DFT results

Formula & Space group & Functional & Remark & Result \\
\hline
perfluoronaphthalene (C10F8) & - & rVV10 & - & unit cell volume 431.4 Å³; number of formula units Z 2 \\
CdPd2F6 & P21/c & DFT (r2SCAN) & - & unit cell volume (18 atoms) 259.9 Å³ \\
Pt3Sb & Pm-3m & DFT (r2SCAN) & - & unit cell volume (Z = 1) 66.76 Å³ \\
PdSb2 & Pa-3 & DFT (r2SCAN) & - & unit cell volume 278.0 Å³; number of formula units Z 4 \\
SnO & Pca21 & DFT-PBE & - & unit cell volume (Z = 4) 174.2 Å³ \\
Ni15Ir8B6 & Fm-3m & DFT (r2SCAN) & - & unit cell volume (116 atoms) 1262 Å³ \\
CsPrV2O7 & Pmc21 & PBE+U & - & unit cell volume 316.6 Å³; number of atoms in the cell 22 \\
Au5Cu & P4/mmm & MACE-MPA-0 (machine-learned potential) & - & unit cell volume (6 atoms) 102.6 Å³ \\
La2CuAl3 & Cm & DFT (r2SCAN) & - & unit cell volume (12 atoms) 272.2 Å³; volume per atom 22.68 Å³ \\
La3Pt2P4 & C2/m & DFT (r2SCAN) & - & unit cell volume (Z = 2) 377.3 Å³ \\
CsGeBiBr6 & P312 & vdW-DF-C09 & doubtful: it relaxed to a cell whose proportions differ from the given one's by over 8% & unit cell volume (9 atoms) 348.9 Å³ \\
Pt3Se2I2 & R3m & DFT-PBE & - & unit cell volume (hexagonal axes, Z = 3) 929.0 Å³; volume per atom 44.24 Å³ \\